compound  space group  system  method  result
NaIn$_2$AlF$_6$  Fm$\bar{3}$m  -  r2SCAN  ΔH$_f$ -2.9 eV/atom
CdGa$_4$Sb$_4$Se  R3m  Ga on the Cd site, growth conditions giving the lowest defect formation energy  r2SCAN+rVV10 with HSE06 band edges  formation energy with the Fermi level at midgap 0.63 eV
YbCu$_2$Si$_2$  I4/mmm  -  r2SCAN  unscreened Drude plasma frequency ħω_p 4.67 eV; lowest principal unscreened plasma frequency 4.41 eV; lowest plasmon energy 16.68 eV; localized surface plasmon resonance quality factor −ε$_1$/ε$_2$ at 633 nm 0.02; α$_s$ (opaque sample) 43 %; luminous transmittance of a 10 nm thick film 38 %
Rh$_2$SbTe$_6$  R$\bar{3}$  treated as non-magnetic  r2SCAN+rVV10  atomic volume 26 Å^3/atom
Bi$_2$Te$_3$ (bismuth(III) telluride)  Pnma  -  r2SCAN+rVV10  VBM-referenced center of mass of the occupied Te 5p partial DOS -2.19 eV
CeTe4Br6  C2/m  -  r2SCAN + SOC  hole-band spin splitting 0.00 meV; coefficient α of the SOC-induced valence-band spin splitting 0.00 eV Å; magnitude of the conduction-band spin splitting 0.00 meV; conduction-band spin-splitting coefficient α 0.00 eV Å
InAl$_6$P$_7$  I$\bar{4}$m2  neutral In self-interstitial, 28-atom supercell, elemental reference states  PET-OMAD-S+D3(BJ) (machine-learned potential)  defect formation enthalpy ΔH$_f$ 3.2 eV
Ra$_3$In$_2$O$_6$  I4/mmm  -  r2SCAN  in-plane electron effective mass m*$_{ab}$ 0.26 m0; c-axis electron effective mass 0.46 m0
Ba$_3$MnRu$_2$O$_9$  P$\bar{3}$m1  -  r2SCAN+U  Ba-projected mean phonon frequency 110 cm-1; Mn-projected mean phonon frequency 184 cm-1; Ru-projected mean phonon frequency 254 cm-1; O-projected mean phonon frequency 378 cm-1
PF$_3$ (trifluorophosphine)  Ama2  -0.75% biaxial strain parallel to (100)  LDA  calculated E$_g$ 5.4 eV
PdAuZnAl  P4mm  -  r2SCAN  Fermi-level density of states g(E$_F$) in the presence of SOC 0.26 per eV per atom
K2Sn3Cl8  C2/m  -  r2SCAN+rVV10  energy above hull (E$_{hull}$) 74 meV per atom; E$_{coh}$ per atom 3.25 eV/atom; theoretical density 2.92 g/cc; SOC-corrected formation energy -1.493 eV/atom
Ba$_4$GaON$_3$  Pbca  -  r2SCAN  bulk modulus under hydrostatic loading 44.1 GPa
Ba$_2$SnP$_2$  P2$_1$/c  -  r2SCAN+rVV10  energy above hull (E$_{hull}$) 26 meV per atom; E$_{coh}$ per atom 4.03 eV/atom; theoretical density 4.80 g/cc; SOC-corrected formation energy -1.026 eV/atom
HfNbMo$_6$  P4/mmm  -  rev-vdW-DF2  density of states within about 0.2 eV of the Fermi energy 0.612 states/eV per atom
Mg$_3$Ti$_4$(PO$_4$)$_6$  P$\bar{1}$  -  r2SCAN+U  calculated smallest valence-to-conduction band separation at the same k-point 1.75 eV